## MnIr2Sn4 (No. 166)
vdW-DF-cx results
remark: not the ground state
heat of formation: -0.10 eV per atom